r2SCAN-L predicts that Na2YScTe4 (space group P2/m) has a unit-cell volume of 240.7 Å³ and a number of atoms in the cell of 8.
r2SCAN+SOC gives NbCu (space group P63/mmc) a volume of the unit cell of 65.26 Å³ and a number of formula units Z of 2.